Computed values

## HfRuCu$_4$ [F$\bar{4}$3m, cubic]
DFT (PBEsol) results
unit cell volume: 309.7 Å³
number of atoms in the cell: 24
volume per atom: 12.90 Å³

## InGa$_6$P$_7$ [R3m, rhombohedral]
optB88-vdW results
unit cell volume (hexagonal axes, 42 atoms): 919.2 Å³